formula, space group, functional, energy above hull [meV/atom], cohesive energy [eV/atom], states at Fermi level [per eV per atom], unenhanced Sommerfeld coefficient [mJ/(mol K²)], density [g/cm³]
Sc2Ni2Cu, P4/mbm, DFT (r2SCAN), 68, 4.59, 0.68, 8.00, 5.86